Simulation summary

## orthorhombic Pd$_{6}$Ag$_{5}$Sb (space group Immm)
DFT (r2SCAN) results
unit cell volume (Z = 2): 392.9 Å³

## triclinic Ca$_{16}$TiSi$_{7}$O$_{32}$ (space group P1)
DFT (r2SCAN) results
cell volume V (Z = 1): 695.5 Å³
volume per atom: 12.42 Å³

## rhombohedral Y$_{2}$Te$_{3}$ (space group R$\bar{3}$)
r²SCAN+rVV10 results
unit cell volume (hexagonal axes): 1066 Å³
number of formula units Z: 6

## Sn3C (space group P-3m1)
PET-OMAD-S (machine-learned potential) results
unit cell volume: 182.9 Å³
number of formula units Z: 2

## orthorhombic GeSi$_{4}$ (space group Imm2)
GFN1-xTB (tight binding) results
unit cell volume: 448.9 Å³
number of formula units Z: 4

## orthorhombic RbLi2P (rubidium lithium phosphide) (space group Pmmn, #59)
DFT (r2SCAN) results
cell volume: 187.0 Å³
number of atoms in the cell: 8
volume per atom: 23.37 Å³

## WNi4Pd2Zn (space group P-4m2)
DFT (PBEsol) results
unit cell volume: 98.55 Å³
number of formula units Z: 1
volume per atom: 12.32 Å³

## tetragonal MgS (space group P4$_{2}$/mnm)
optB88-vdW results
cell volume V: 195.0 Å³
number of atoms in the cell: 8